Computed values

Pd2TlS3 (R-3m) by r²SCAN => electron band mass 0.48 m₀
Al3Au2NiZrSc2, slab cut parallel to the (010) plane, film thickness ca. 12 Å, Miller–Bravais indices {10-10} in the hexagonal parent, Hg substitution at the outermost Au positions by HSE12s => mean density of states in a window of roughly ±0.2 eV centred on EF 0.441 states/eV per atom
PrNiSi (P4/nmm) by SevenNet-0 (machine-learned potential) => lowest zone-center optical phonon frequency (negative if imaginary) 43.69 cm^-1
Ba2CaRh (Immm) by r2SCAN+rVV10 => second-order elastic constant C11 34.0 GPa, second-order elastic constant C12 12.0 GPa, second-order elastic constant C13 9.5 GPa, second-order elastic constant C22 44.9 GPa, second-order elastic constant C33 16.3 GPa
Ti4Ta4Fe15Si9 (F-43m), j: 0.7, double counting: fixed, bands: r2scan, kelvin: 600 by r2SCAN+DMFT at 600 K with J = 0.7 eV and a fixed double counting, paramagnetic, with an assumed rate for phonons => electrical resistivity ρ of the paramagnetic phase at 600 K from DMFT 314 μΩ cm
Hf3InF15 (R-3c) by r²SCAN => single-axis rms displacement u_rms (In, 298 K) 0.069 Å, single-axis rms displacement u_rms (Hf, 298 K) 0.060 Å, single-axis rms displacement u_rms (F, 298 K) 0.108 Å
SrAuAl6 (P4/mmm) by PBEsol with spin–orbit coupling => a-axis plasma energy 4.4 eV, c-axis plasma frequency 3.6 eV
MgSb2Te4 (R-3m) by HSE => calculated min. direct gap 0.60 eV
anticotunnite lithium sulfide, -1.5% biaxial strain in (100), no Poisson relaxation by r²SCAN => strain energy per atom 2.282 meV per atom, mean biaxial stress (tension positive) -1.770 GPa
Ca2CdSbBi (Cmc2_1), (100) surface, t_film = 4.7 Å by GGA-PBEsol => mean distance to the closest neighbouring atom 2.930 Å, distance between the top and bottom atomic planes of the slab 3.428 Å, minimum atomic pair distance r_min 2.847 Å
AmFrS2 (R-3m) by r2SCAN+rVV10 => average interband dielectric loss factor ε″ over the 800–2500 nm band 1.6
BaCoAs2O8 (R-3) by r2SCAN+U => magnetization M 0.00 μ_B/atom